First-principles data

Within r2SCAN shifted to the HSE06 gap, Tl3Sc2PuS6 [C2/m] is found to have a n∞ of 2.67, a high-frequency dielectric constant of 7.12, a n at 589 nm of 2.93, a long-wavelength birefringence of 0.033, a birefringence at a wavelength of 589 nm of 0.048 and a photon energy hν at the 1 per micron onset of direct absorption of 2.34 eV. Ca2Tc3O8 [C2/m] was studied in r2SCAN shifted to the HSE06 gap, where its n∞ equals 2.28, its high-frequency dielectric constant equals 5.19, its n at 589 nm equals 2.40, its long-wavelength birefringence equals 0.360, its birefringence at a wavelength of 589 nm equals 0.468 and its Vd equals 12. Within r2SCAN+U shifted to the HSE06 gap, MgFe3(PO4)3 [P1] is found to have a n∞ of 1.67, a high-frequency dielectric constant of 2.80, a n at 589 nm of 1.72, a long-wavelength birefringence of 0.081, a birefringence at a wavelength of 589 nm of 0.114 and a photon energy hν at the 1 per micron onset of direct absorption of 2.92 eV. Within r2SCAN+U shifted to the HSE06 gap, FrMnMo2O8 [C2/m] is found to have a n∞ of 1.83, a high-frequency dielectric constant of 3.36, a n at 589 nm of 1.87, a long-wavelength birefringence of 0.046, a birefringence at a wavelength of 589 nm of 0.051 and a Vd of 27. Within r2SCAN shifted to the HSE06 gap, La3GdO4Cl4 [Pmm2] is found to have a n∞ of 1.96, a high-frequency dielectric constant of 3.86, a n at 589 nm of 2.00, a long-wavelength birefringence of 0.032, a birefringence at a wavelength of 589 nm of 0.034 and a Vd of 45. Within r2SCAN shifted to the HSE06 gap, LaAl3(BO3)4 [R32] is found to have a n∞ of 1.72, a high-frequency dielectric constant of 2.94, a n at 589 nm of 1.73, a long-wavelength birefringence of 0.057, a birefringence at a wavelength of 589 nm of 0.059 and a Vd of 82. Within r2SCAN+U shifted to the HSE06 gap, PaZrMoO6 [P-31c] is found to have a n∞ of 2.23, a high-frequency dielectric constant of 4.99, a n at 589 nm of 2.32, a long-wavelength birefringence of 0.196, a birefringence at a wavelength of 589 nm of 0.214 and a Vd of 18. Within r2SCAN+U shifted to the HSE06 gap, Cs2CoPd3F12 [P-1] is found to have a n∞ of 1.89, a high-frequency dielectric constant of 3.56, a n at 589 nm of 2.31, a long-wavelength birefringence of 0.201, a birefringence at a wavelength of 589 nm of 0.629 and a photon energy hν at the 1 per micron onset of direct absorption of 2.09 eV. Within r2SCAN+rVV10 shifted to the HSE06 gap, C10H10CuN2O4 [P-1] is found to have a n∞ of 1.65, a high-frequency dielectric constant of 2.72, a n at 589 nm of 1.67, a long-wavelength birefringence of 0.268, a birefringence at a wavelength of 589 nm of 0.283 and a Vd of 37. TlPb2YBr8 [P2/m] was studied in r2SCAN+rVV10 shifted to the HSE06 gap, where its n∞ equals 2.06, its high-frequency dielectric constant equals 4.25, its n at 589 nm equals 2.15, its long-wavelength birefringence equals 0.053, its birefringence at a wavelength of 589 nm equals 0.055 and its Vd equals 16. chalcopyrite magnesium silicon arsenide [I-42d] was studied in r2SCAN shifted to the HSE06 gap, where its n∞ equals 2.93, its high-frequency dielectric constant equals 8.60, its n at 589 nm equals 3.31, its long-wavelength birefringence equals 0.031, its birefringence at a wavelength of 589 nm equals 0.085 and its photon energy hν at the 1 per micron onset of direct absorption equals 2.58 eV. Within r2SCAN+U shifted to the HSE06 gap, Pr2ZnMnO6 [C2/m] is found to have a n∞ of 2.29, a high-frequency dielectric constant of 5.25, a n at 589 nm of 2.39, a long-wavelength birefringence of 0.055, a birefringence at a wavelength of 589 nm of 0.060 and a Vd of 18.